crystal & space group & theory & result \\
\hline
Co2AgNi5 & P2 & GGA-PBEsol & unit-cell volume (8 atoms) 89.39 Å³ \\
VCoGe2 & P4/nmm & SevenNet-l3i5 (machine-learned potential) & unit-cell volume 112.6 Å³; number of formula units Z 2; volume per atom 14.08 Å³ \\
Ca3O2 & Pmmn & r2SCAN meta-GGA & unit-cell volume 1502 Å³; number of formula units Z 16 \\
KCaCeBr6 & P-31c & r2SCAN+U & unit-cell volume (18 atoms) 689.8 Å³; volume per atom 38.32 Å³ \\
CsPbSnI5 & Fmmm & revPBE+D3(BJ) & unit-cell volume (64 atoms) 2584 Å³; volume per atom 40.37 Å³ \\
CrB-type NiB & - & DFT-LDA & unit-cell volume 61.30 Å³; number of formula units Z 4 \\
MoSeTe & P-6m2 & PET-OMat-S+D3(BJ) (machine-learned potential) & unit-cell volume 131.0 Å³; number of atoms in the cell 6 \\
BaAgAuSnSe4 & C2 & r2SCAN meta-GGA & unit-cell volume 468.7 Å³; number of formula units Z 2 \\
Cu3In2AlO6 & C2/m & r2SCAN meta-GGA & unit-cell volume 295.8 Å³; number of formula units Z 2; volume per atom 12.33 Å³ \\
K2CdZnBi2 & P-6m2 & WC & unit-cell volume (6 atoms) 205.4 Å³ \\
InSc2N3 & P-3m1 & MACE-MPA-0 (machine-learned potential) & unit-cell volume 72.02 Å³; number of atoms in the cell 6 \\
CaMnGe2O6 & C2/c & r2SCAN+U & unit-cell volume (Z = 4) 496.8 Å³ \\
HfMoS4 & Pm & SCAN+rVV10 & unit-cell volume (Z = 1) 117.7 Å³; volume per atom 19.62 Å³ \\
MoGaB4 & P6/mmm & rSCAN & unit-cell volume 56.39 Å³; number of atoms in the cell 6 \\
YRhAsO & P4/nmm & GGA-PBEsol & unit-cell volume (Z = 2) 126.5 Å³ \\
Heusler Ru2MnSn & - & r2SCAN meta-GGA & unit-cell volume 239.0 Å³; number of atoms in the cell 16; volume per atom 14.94 Å³ \\